Task: estimate the r2SCAN+D3 result for a-GeSbTe (atomic ratio Ge:Sb:Te = 24:23:53) (remark: a learned potential made the glass).
Answer: computed gap without tail states 0.916 eV